{"formula": "F6 Na1 Ru1", "sg": "P312, #149", "xc": "DD-RSH-CAM", "remark": "another spin order may be lower", "magnetic moment per formula unit [μB]": 3.00}